Computed values

formula	symmetry	case	functional	remark	result
CaRh3B2	P6/mmm	600 K	r²SCAN	metallic, and in good metals electrons carry most of the heat; by r2SCAN, their part is 78 W/(m K) at 300 K; the lattice part leaves out scattering by electrons, so may be too high	lattice thermal conductivity (a) 4.9 W/(m K); lattice thermal conductivity (b) 4.9 W/(m K); lattice thermal conductivity (c) 13 W/(m K)
LaScNi2Si4	Amm2	-	r²SCAN	-	elastic constant (C11) 226 GPa; elastic constant (C12) 61.6 GPa; elastic constant (C13) 103 GPa; elastic constant (C22) 184 GPa; elastic constant (C23) 94.6 GPa; elastic constant (C33) 205 GPa
YNi4In8	I4/mmm	-	r²SCAN	-	field gradient Vzz (Y) 3.46 ×10²¹ V/m²; field gradient's asymmetry (Y) 0.00; field gradient Vzz (Ni) -2.10 ×10²¹ V/m²; field gradient's asymmetry (Ni) 0.02; quadrupole coupling size (Ni) 8.23 MHz; highest NQR line (Ni) 4.12 MHz
TiV2Ru	F-43m	pressure: 3 GPa	PBEsol	-	lowest optical phonon at the zone centre (negative if imaginary) 227.4 cm⁻¹